Calculated properties

Formula & Space group & Case & Method & Remark & Result \\
\hline
anatase titanium(IV) oxide & I4₁/amd & oxygen divacancy (V_O–V_O) & HSE06 & - & M_tot (q = +4) 0 μ_B \\
indium gallium zinc oxide & P2/m & complex formed by Ga-site Si and an In vacancy (Si_Ga–V_In), chemically ordered alloy & HSE06 & Si_Ga–v_In(+1) can rearrange into a lower defect; the host may rearrange around Si_Ga–v_In(+1); Si_Ga–v_In can rearrange into a lower defect & M_tot (q = +1) 1 μ_B \\
beta-gallium sesquioxide & C2/m & complex formed by Ga-site Be and Ga-site Ti (Be_Ga–Ti_Ga) & HSE06 & the host may rearrange around Be_Ga–Ti_Ga(+2) & M_tot (q = +2) 2 μ_B \\
monoclinic zirconium(IV) oxide & - & complex formed by Zr-site Al and Zr-site Mg (Al_Zr–Mg_Zr) & HSE06 & the host may rearrange around Al_Zr–Mg_Zr(-1) & M_tot (q = -1) 0 μ_B \\
wurtzite gallium mononitride & - & complex formed by Ga-site Li and Ga-site Sc (Li_Ga–Sc_Ga) & HSE06 & - & M_tot (q = -1) 1 μ_B; M_tot (q = -2) 0 μ_B \\
α-aluminum(III) oxide & R3̄c & complex formed by Al-site La and an O vacancy (La_Al–V_O) & HSE06 & a lower state of La_Al–v_O(+3) may be missing & M_tot (q = +3) 1 μ_B \\
ordered Hf₀.₅Zr₀.₅O₂ & Pc & Hf-site Ga (Ga_Hf), chemically ordered alloy & HSE06 & the host may rearrange around Ga_Hf(+1) & M_tot (q = +1) 2 μ_B \\
m-hafnium(IV) oxide & - & complex formed by Hf-site Ti and the H interstitial (Ti_Hf–Hᵢ) & HSE06 & - & M_tot (q = +1) 0 μ_B; M_tot (q = 0) 1 μ_B; M_tot (q = -2) 1 μ_B; M_tot (q = -3) 2 μ_B \\
zinc-blende ZnSe & F-43m & Zn vacancy & HSE06 & the host may rearrange around v_Zn(+1) & M_tot (q = +1) 1 μ_B \\
disilicon dinitride oxide & Cmc2₁ & complex formed by Si-site Al and Si-site B (Al_Si–B_Si) & HSE06 & - & M_tot (q = +1) 3 μ_B; M_tot (q = 0) 2 μ_B; M_tot (q = -1) 1 μ_B; M_tot (q = -2) 0 μ_B \\
ZB gallium monoarsenide & - & complex formed by As-site N and As-site Si (N_As–Si_As) & HSE06 & - & M_tot (q = -1) 0 μ_B \\
wurtzite aluminium nitride & - & Al-site Cd (Cd_Al) & HSE06 & - & M_tot (q = +1) 2 μ_B; M_tot (q = 0) 1 μ_B; M_tot (q = -1) 0 μ_B \\
magnesium monoxide & Fm3̄m & complex formed by Mg-site Li and an O vacancy (Li_Mg–V_O) & HSE06 & - & M_tot (q = +1) 0 μ_B; M_tot (q = 0) 1 μ_B; M_tot (q = -1) 0 μ_B \\
4H-carborundum & - & complex formed by Si-site Ti and a C interstitial (Ti_Si–Cᵢ) & HSE06 & - & M_tot (q = +2) 0 μ_B; M_tot (q = 0) 0 μ_B; M_tot (q = -1) 1 μ_B; M_tot (q = -2) 0 μ_B \\
zinc-blende gallium monophosphide & F4̄3m & complex formed by P-site O and Ga-site Si (O_P–Si_Ga) & HSE06 & O_P–Si_Ga(-2) has rearranged away from the named sites & M_tot (q = -2) 0 μ_B \\
tetragonal germanium(IV) oxide & - & complex formed by Ge-site Ga and O-site N (Ga_Ge–N_O) & HSE06 & Ga_Ge–N_O(+3) has rearranged away from the named sites & M_tot (q = +3) 1 μ_B \\
cubic gallium(III) antimonide & - & Ga vacancy (V_Ga) & HSE06 & another spin is within 0.1 eV & M_tot (q = -1) 2 μ_B \\
carbon & Fd3̄m & complex formed by a substitutional S dopant and a substitutional S dopant (S_C–S_C) & HSE06 & - & M_tot (q = +2) 0 μ_B; M_tot (q = +1) 1 μ_B; M_tot (q = 0) 0 μ_B; M_tot (q = -1) 1 μ_B; M_tot (q = -2) 0 μ_B \\
rutile SnO2 & P42/mnm & Si on Sn's site & HSE06 & - & M_tot (q = +1) 1 μ_B; M_tot (q = 0) 0 μ_B \\